DFT results

Y$_8$ZnC$_4$ (space group C2/m)
functional: DFT-r2SCAN
Zn magnetic moment: -0.11 Bohr magnetons

ScAm(BO3)2 (space group R-3)
functional: DFT-r2SCAN
Am magnetic moment: 5.51 Bohr magnetons

Na$_4$CeNp$_3$S$_8$ (space group R-3m)
functional: DFT-r2SCAN
Ce magnetic moment: 1.04 Bohr magnetons
Np magnetic moment: 3.65 Bohr magnetons

Na3PuO4(OH)2 (space group Fdd2)
functional: r2SCAN+U
Pu magnetic moment: 1.04 Bohr magnetons